First-principles data

Compound, Symmetry, Functional, Result
PbZn3TeSe3, Pm, AM05, unit cell volume (Z = 1) 213.8 Å³
CrCo3, Pm-3m, DFT-r2SCAN, unit cell volume 40.71 Å³; number of formula units Z 1; volume per atom 10.18 Å³
ilmenite-type ZnTiO3, R-3, DFT-PBEsol, unit cell volume (hexagonal axes) 307.0 Å³; number of formula units Z 6
As2TeSe2, C2/m, r²SCAN+rVV10, unit cell volume (20 atoms) 521.4 Å³
W4Mo3, C2/m, DFT-r2SCAN, unit cell volume (Z = 2) 221.2 Å³
Ca3Au3Al8, C2/m, DFT-r2SCAN, unit cell volume 543.8 Å³; number of atoms in the cell 28; volume per atom 19.42 Å³
Cs2CaCl4, I4/mmm, PBEsol+D3(BJ), unit cell volume 460.8 Å³; number of formula units Z 2
AlBiSe, P2_1/m, rev-vdW-DF2, unit cell volume (6 atoms) 178.9 Å³; volume per atom 29.82 Å³